| formula | symmetry | method | result |
|---|---|---|---|
| ordered K0.5Na0.5NbO3 | Pm, #6 | r2SCAN meta-GGA | cell volume 127.3 Å³; number of atoms in the cell 10; volume per atom 12.73 Å³ |
| Ru4Zr2HfGe4 | Immm, #71 | HISS | volume of the conventional unit cell 354.4 Å³; number of formula units Z 2 |
| InS | P-6m2 | PET-OMAD-S+D3(BJ) (machine-learned potential) | cell volume V (8 atoms) 196.3 Å³ |
| PdNiBi2 | P-3m1 | DFT (PBEsol) | unit cell volume 83.43 Å³; number of atoms in the cell 4 |
| ordered Mg0.2Zn0.8S | I-4m2, #119 | r2SCAN meta-GGA | unit cell volume (20 atoms) 403.2 Å³; volume per atom 20.16 Å³ |
| BaAgO2 | P4/mmm | HSE06 hybrid DFT | volume of the unit cell 66.88 Å³; number of atoms in the cell 4 |
| CrSe2 | Cmcm, #63 | r2SCAN+rVV10 | conventional cell volume 230.1 Å³; number of formula units Z 4 |
| PbPO2Br | I4mm, #107 | PET-OMAD-S (machine-learned potential) | unit cell volume 170.1 Å³; number of atoms in the cell 10 |